Computed values

CoC4N2H4Cl2 [Cmmm]
functional: r2SCAN+rVV10
remark: has imaginary modes
minimum phonon frequency (negative if imaginary): -48 cm⁻¹
ω_max: 3244 cm⁻¹

beta-Ga2O3 [C2/m], Hf on Ga's site next to Si on Ga's site
functional: DFT-r2SCAN
pairing energy (isolated defects minus complex) for (Hf_Ga–Si_Ga)²⁺ formed from Hf_Ga⁺ + Si_Ga⁺: -0.23 eV

tetragonal RhNb2Ta [P42/mmc]
functional: DFT-r2SCAN
volume per atom: 17.0 A^3/atom

tetragonal PtVHf2N [P4/mmm]
functional: DFT-r2SCAN
lightness in the CIE L*a*b* color space: 75
CIELAB a* (+ red, − green): 2
b* (CIELAB color): -2
chroma C*: 3

monoclinic Ga2Ag2Te3S [C2]
functional: r2SCAN+rVV10
volume per atom: 27.6 A^3/atom

tetragonal TbPO4
functional: r2SCAN+D4
bulk modulus: 158 GPa

tetragonal InMnNaF6 [P42nm]
functional: r2SCAN+U
m*_DOS (electrons): 0.58 m₀
CB effective density of states at 300 K: 1.1e+19 per cm³
spacing of the two lowest conduction bands in the spin channel of the CBM: 1.18 eV
mh: 30 m₀
valence-band density-of-states effective mass: 21 m₀
effective density of states in the valence band at 300 K: 2.3e+21 per cm³

orthorhombic Sn8RhCa4 [Pmm2]
functional: DFT-r2SCAN
mean Ca Bader volume: 15.0 Å3
mean Rh Bader volume: 24.4 Å3
mean Sn Bader volume: 32.8 Å3